First-principles data

compound & symmetry & theory & K$_{0}$ [GPa] \\
\hline
Sc3Ga4O10 & R-3m & DFT (r2SCAN) & 100 \\
Mg4CuGa & I422 & PET-OMat-S (machine-learned potential) & 53 \\
Ca$_{3}$CuGa$_{3}$Si$_{2}$ & No. 189 & DFT (r2SCAN) & 64 \\
Ta$_{2}$W$_{3}$Mo & No. 38 & DFT (PBEsol) & 277 \\
SrYRh$_{4}$ & No. 216 & DFT (r2SCAN) & 142 \\
Sc$_{3}$TiAl$_{8}$ & No. 160 & DFT (r2SCAN) & 99 \\